When the R$\bar{3}$ ZnPtF$_{6}$ (01$\bar{1}$2)/P6$_{3}$mc AlN (11$\bar{2}$0) heterointerface is calculated with r²SCAN+rVV10 with HSE06 band edges, the valence offset (film less substrate) is -1.53 eV and the conduction offset (film less substrate) is -2.90 eV.

When F-43m GaP(110) on F-43m CuCl(110) is calculated with r²SCAN+rVV10 (remark: not checked against measurements), the valence offset (film less substrate) is -0.57 eV and the conduction offset (film less substrate) is 0.32 eV.

When Pm-3m BaSnO3(100) on P4mm BaTiO3(100) is calculated with r²SCAN+rVV10 with HSE06 band edges, the valence offset (film less substrate) is -0.468 eV and the conduction offset (film less substrate) is -1.17 eV.

When Pnma YF3(101) on P41212 TeO2(110) is calculated with r²SCAN+rVV10 with HSE06 band edges, the valence offset (film less substrate) is -3.83 eV and the conduction offset (film less substrate) is 2.35 eV.

When the I$\bar{4}$2d ZnSnAs$_{2}$ (100)/P$\bar{4}$m2 AlGaAs$_{2}$ (001) [zincblende (100)] heterointerface, lattice match 4 is calculated with hybrid DFT (HSE06) (remark: not checked against measurements), the valence offset (film less substrate) is 0.33 eV and the conduction offset (film less substrate) is -0.78 eV.

We ran r²SCAN+rVV10 with HSE06 band edges on the Pc Ag$_{2}$ZnSiS$_{4}$ (010)/I4/mmm Bi$_{2}$O$_{2}$Te (101) heterointerface and found that its valence offset (film less substrate) is -0.95 eV.

When the R$\bar{3}$ Te$_{4}$O$_{9}$ (0001)/P$\bar{3}$m1 HfS$_{2}$ (0001) heterointerface is calculated with r²SCAN+rVV10 with HSE06 band edges, the valence offset (film less substrate) is -0.650 eV and the conduction offset (film less substrate) is 1.12 eV.

We ran r²SCAN+rVV10 with HSE06 band edges on the R$\bar{3}$m SrCN$_{2}$ (01$\bar{1}$2)/Pnma Sb$_{2}$Se$_{3}$ (100) heterointerface, lattice match 2 and found that its valence offset (film less substrate) is -0.325 eV and its conduction offset (film less substrate) is 2.74 eV.

When the P2/c YTaO$_{4}$ (11$\bar{1}$)/Pmn2$_{1}$ Cu$_{2}$MgSiS$_{4}$ (010) heterointerface is calculated with r²SCAN+rVV10 with HSE06 band edges, the valence offset (film less substrate) is -3.23 eV and the conduction offset (film less substrate) is -0.70 eV.

We ran r²SCAN+rVV10 with HSE06 band edges on P-3m1 La2O2S(0001) on P63/mmc InSe(0001) and found that its valence offset (film less substrate) is 0.186 eV and its conduction offset (film less substrate) is 3.15 eV.

When the Fm$\bar{3}$m Na$_{2}$Se (110)/I$\bar{4}$2m Cu$_{2}$ZnSiTe$_{4}$ (110) heterointerface is calculated with r²SCAN+rVV10 with HSE06 band edges, the valence offset (film less substrate) is -0.88 eV and the conduction offset (film less substrate) is 1.19 eV.

When Fm-3m CaO(100) on F-43m CdTe(100) is calculated with r²SCAN+rVV10 with HSE06 band edges, the valence offset (film less substrate) is -1.37 eV and the conduction offset (film less substrate) is 2.65 eV.

When the F$\bar{4}$3m InSb (110)/Cmce BaB$_{2}$Se$_{6}$ (001) heterointerface is calculated with r²SCAN+rVV10 with HSE06 band edges, the valence offset (film less substrate) is 1.05 eV and the conduction offset (film less substrate) is -1.45 eV.

We ran r²SCAN+rVV10 with HSE06 band edges on the Pmc2$_{1}$ AlInN$_{2}$ (100) [wurtzite (11-20)]/P$\bar{4}$2$_{1}$m BaTe$_{3}$ (001) heterointerface and found that its valence offset (film less substrate) is -0.43 eV and its conduction offset (film less substrate) is 0.70 eV.

When the F$\bar{4}$3m AlAs (110)/C2/c Nb$_{2}$O$_{5}$ (100) heterointerface is calculated with r²SCAN+rVV10 with HSE06 band edges, the valence offset (film less substrate) is 2.90 eV and the conduction offset (film less substrate) is 0.77 eV.

We ran hybrid DFT (HSE06) on the Fd$\bar{3}$m Ge (110)/P$\bar{4}$m2 AlInAs$_{2}$ (100) [zincblende (110)] heterointerface (remark: not checked against measurements) and found that its valence offset (film less substrate) is 0.73 eV and its conduction offset (film less substrate) is 0.03 eV.